First-principles data

| crystal | symmetry | functional | r2SCAN gap without the coupling [eV] |
|---|---|---|---|
| caesium sulfamate | Pnma | DFT-r2SCAN | 5.97 |